Calculated properties

* Ti2BO [Cmcm, #63]: r2SCAN meta-GGA Wulff-averaged surface energy 1.55 J/m^2, largest {hkl} Wulff area fraction 51 %, flatness of the minimum-surface-energy crystal shape 1.93, elongation of the crystal's equilibrium form 1.03, energy of formation of a 5 nm nanocrystal -1.686 eV/atom
* Ta4Pd [P4/nmm]: r2SCAN meta-GGA Wulff-averaged surface energy 2.35 J/m^2, largest {hkl} Wulff area fraction 26.5 %, flatness of the minimum-surface-energy crystal shape 1.36, elongation of the crystal's equilibrium form 1, equilibrium morphology sphericity 0.92, energy of formation of a 5 nm nanocrystal 0.173 eV/atom
* Fe4Co5 [I4/mmm, #139]: r2SCAN meta-GGA Wulff-averaged surface energy 2.76 J/m^2, flatness of the minimum-surface-energy crystal shape 1.03, elongation of the crystal's equilibrium form 1, energy of formation of a 5 nm nanocrystal 0.050 eV/atom